DFT results

## MgVO2 (R-3m), temperature: 300
Boltzmann equation in r2SCAN+U results
remark: without scattering by spins
mean phonon thermal conductivity κ_ph at 300 K calculated using r2SCAN with a Hubbard U correction: 30.9 W m⁻¹ K⁻¹
r2SCAN+U BTE phonon thermal conductivity κ_ph in the direction of poorest heat conduction at 300 K: 29.99 W m⁻¹ K⁻¹
ratio of maximum to minimum directional lattice thermal conductivity at 300 K from the Boltzmann transport equation with r2SCAN+U: 1.09